CaZnGe (space group P6<sub>3</sub>/mmc)
functional: DFT (r2SCAN)
absorptive part of the interband relative permittivity at 3 eV: 9.2
absorptive part of the interband relative permittivity at 5 eV: 7.4

FrFeTe<sub>2</sub> (space group Immm)
functional: hybrid DFT (HSE06)
computed bandgap energy: 1.35 eV

Ca<sub>3</sub>InO (space group Pm-3m), neutral oxygen vacancy defect (v<sub>O</sub>), periodic cell with 35 atoms
functional: DFT (r2SCAN)
mean outward relaxation of the nearest neighbours around the defect: 0.131 Å
largest host-atom relaxation distance: 0.131 Å

BaAlSn<sub>3</sub> (space group P-6m2)
functional: DFT (r2SCAN)
calculated density: 5.70 g cm⁻³
E<sub>hull</sub> (compound itself excluded from the hull): 112 meV/atom
E<sub>coh</sub> per atom: 3.39 eV atom⁻¹
DOS at the Fermi level: 0.46 per eV per atom

CrMnSb<sub>2</sub> (space group P-3m1)
functional: DFT (r2SCAN)
electric field gradient V<sub>zz</sub> at Cr: -0.88 ×10²¹ V/m²
EFG asymmetry parameter η at the Cr site: 0.00
Cr quadrupolar coupling constant C<sub>Q</sub> (absolute value): 3.20 MHz
maximum chromium nuclear quadrupole resonance (NQR) frequency: 1.60 MHz
electric field gradient V<sub>zz</sub> at Mn: -2.28 ×10²¹ V/m²
EFG asymmetry parameter η at the Mn site: 0.00

NbTiC (space group P4/nmm)
functional: hybrid DFT (HSE06)
remark: doubtful: it includes the strain energy of another functional's geometry
heat of formation: -0.60 eV atom⁻¹

Nb<sub>2</sub>VN<sub>3</sub> (space group R32), +2.4% uniaxial strain parallel to [1-100]
functional: DFT (r2SCAN)
cell volume per atom: 10.3 Å³/atom

Zr<sub>3</sub>Au<sub>2</sub>Al (space group Fd-3m), titanium replacing zirconium (Ti<sub>Zr</sub>), 1/12 substitution
functional: r2SCAN+D3(BJ)-ATM
substitution energy: 0.41 eV

4H(a)-TaSe<sub>2</sub>
functional: vdW-DF3-opt2
magnetization M: 0.00 μ_B/atom

LaIrIn (space group P-62m)
functional: DFT (r2SCAN)
density of states at the Fermi level: 0.85 per eV per atom

ZnPtO<sub>3</sub> (space group R-3)
functional: DFT (r2SCAN)
magnetization M: 0.00 μ_B/atom

Al3TiN4 (space group Pm-3m)
functional: DFT (r2SCAN)
perceptual lightness L*: 24
CIELAB a*: 6
colour coordinate b*: -27
metric chroma C*<sub>ab</sub>: 28